Computed values

Compound	Space group	Case	measured	Method	Remark	Result
Y2Ni12P7	P-3, no. 147	-	-	r2SCAN	-	small-sphere absorption in water over the 400–700 nm range 18 μm²/μm³; small-sphere absorption in water over the 700–1350 nm range 6.0 μm²/μm³
P63/mmc Zr(10-10)/P4/nmm Ta2Se(001) junction	-	-	-	r2SCAN+rVV10	-	ideal work of separation (W_sep) 1.91 J m⁻²; shortest nearest-neighbor distance across the interface 2.69 angstrom; contact potential difference 0.144 eV
Pmmn TaNi3(010)/I41/amd NbBO4(110) junction	-	-	-	r2SCAN+rVV10	this method failed a lab check: work of separation	ideal work of separation (W_sep) 2.24 J m⁻²
C13H9IN2O6	P-1, no. 2	-	-	r2SCAN+rVV10 shifted to the HSE06 gap	-	n(0) 1.85; electronic part of the relative permittivity (εel) 3.43; 589 nm refractive index 1.91; long-wavelength Δn 0.508; birefringence Δn at 589 nm 0.573; Abbe's number 18
IrAg7	Fm-3m, no. 225	+3% biaxial strain in the (001) plane	-	CHGNet 0.3.0 (machine-learned potential)	-	frequency of the lowest Γ-point optical mode (negative values denote imaginary frequencies) 46.10 cm^-1
SrPt2Sb2	P4/nmm	-	SrPt2Sb2 (phase not stated): band gap 0 eV (a metal, no gap)	MS-PBEl	-	theoretical band gap 0.00 eV
Ca2NCl	R-3m	-	-	LAK	doubtful: it includes the strain energy of another functional's geometry	E_f -1.81 eV per atom
BaGa2Se4	Cccm, no. 66	Se on the Ga site	-	r2SCAN+rVV10 with HSE06 band edges	-	(0/+) thermodynamic transition level above the valence band edge 1.05 eV; (0/+) thermodynamic transition level below the conduction band edge 1.76 eV; (-/0) thermodynamic transition level above the valence band edge 1.49 eV; (-/0) thermodynamic transition level below the conduction band edge 1.32 eV; (2-/-) thermodynamic transition level above the valence band edge 2.18 eV; (2-/-) thermodynamic transition level below the conduction band edge 0.63 eV
LiIrAl2	Fm-3m, no. 225	-	-	r2SCAN	metallic, and in good metals electrons carry most of the heat	bulk/shear modulus ratio 2.16; speed of longitudinal sound waves 5.54 km s⁻¹; transverse acoustic velocity 2.96 km s⁻¹; mean sound velocity vm 3.31 km s⁻¹; Debye temp. 414 K; amorphous limit of the lattice thermal conductivity 1.1 W m-1 K-1
Co3Zn2	R-3m, no. 166	-	-	r2SCAN	-	⟨q_Bader⟩(Co) -0.05 e; ⟨q_Bader⟩(Zn) 0.07 e
Ca4MnSe5	I-4	-	-	r2SCAN+rVV10	-	rigidity modulus 6 GPa; modulus of elasticity in tension 17 GPa
K3CeNb2O8	P-3m1, no. 164	-	-	r2SCAN+U	-	E_f -2.89 eV per atom
Y4CuZn	P4/mmm, no. 123	-	-	HSE06	-	frequency of the lowest Γ-point optical mode (negative values denote imaginary frequencies) 55.60 cm^-1
Mg6Rh5	I4/mmm, no. 139	-	-	r2SCAN	-	net magnetic moment μ 0.00 Bohr magnetons per atom
4H-SiC	P63mc	Si vacancy	-	HSE06	v_Si(-4) may not be converged; v_Si can rearrange into a lower defect; shallow levels aren't counted	most negative stable charge state -4 e
Hf5FeSn3	P63/mcm, no. 193	-	-	r2SCAN	-	average Bader volume of Hf 16.6 Å^3; average Bader volume of Fe 18.0 Å^3; average Bader volume of Sn 27.7 Å^3